Computed values

According to r²SCAN+rVV10, Cs3RbO2 (R-3m) has a ρ of 4.60 g/cm3, a signed distance to the hull of all other phases (positive above) of 16 meV/atom and an E_coh of 2.64 eV/atom.